Computed values

According to HSE06 with spin-orbit coupling, Cs4Pb3F10 in I4/mmm has a ΔE_valley (VBM, HSE06) of 0.000 meV, a HSE06 Rashba fraction of the CBM spin texture of 0.00 % and a HSE06 Rashba fraction of the VBM spin texture of 0.00 %.